DFT results

| crystal | symmetry | case | theory | remark | result |
|---|---|---|---|---|---|
| InS | Pnnm | magnesium dopant on an indium site | r2SCAN, against HSE06's band edges | - | defect's acceptor level, above the valence-band top 0.72 eV; defect's deepest level, from the nearer band edge 0.72 eV; peak of the defect's emission 0.86 eV; defect's classical barrier to capture 0.30 eV |
| Ba$_3$Te$_2$O$_9$ | P6$_3$/mmc | vanadium dopant on a tellurium site | r2SCAN, against HSE06's band edges | - | defect's acceptor level, above the valence-band top 1.53 eV; defect's deepest level, from the nearer band edge 1.53 eV; peak of the defect's emission 1.58 eV; defect's classical barrier to capture 0.45 eV |
| KBa$_5$Po(BO$_3$)$_3$ | I4/mcm | hydrogen interstitial defect | a hydrogen-like model (on r2SCAN's band mass) | a hydrogen-like estimate | defect's acceptor level, above the valence-band top 0.04 eV; defect's deepest level, from the nearer band edge 0.04 eV |
| GaC$_2$H$_6$TeBr | P1 | zinc dopant on a gallium site | r2SCAN+rVV10, against HSE06's band edges | - | defect's acceptor level, above the valence-band top 0.40 eV; defect's deepest level, from the nearer band edge 0.40 eV; peak energy of the acceptor's emission 2.07 eV; defect's classical barrier to capture 4.23 eV |